DFT results

r2SCAN+rVV10 gives C11H17NO5 (P21) a hole mass (along b) of 11 m_e and a hole mass (at 8° from a) of 16 m_e.
r2SCAN+rVV10 predicts that BiCmI$_{6}$ (C2, monoclinic) has a hole mass (at 9° from the normal to the ab plane) of 0.97 m_e, a hole mass (at 9° from a) of 2.1 m_e and a hole mass (along b) of 3.7 m_e.
r2SCAN+U+rVV10 predicts that TiH$_{2}$I$_{3}$ (P6$_{3}$/mmc, hexagonal) has a hole mass (in the ab plane) of 6.1 m_e and a hole mass (along c) of 1.5 m_e.
r2SCAN gives NaAgCO3 (C2/c) a hole mass (at 2° from c) of 0.85 m_e, a hole mass (at 2° from the normal to the bc plane) of 3.5 m_e and a hole mass (along b) of 14 m_e.